Q: What does r2SCAN with HSE06 band edges give for a NbPd₃ contact on Si(110) (remark: this method failed its lab check)?
A: The electron barrier is 0.55 eV and the hole barrier is 0.57 eV.

Q: What does r2SCAN with HSE06 band edges give for a LaSi contact on InAs(001) (remark: this method failed a lab check: a barrier's change between two contacts on one III–V crystal; this method failed a lab check: a barrier's change between two nitrides or other such compounds on Si or Ge)?
A: The electron barrier is -0.384 eV and the hole barrier is 0.633 eV.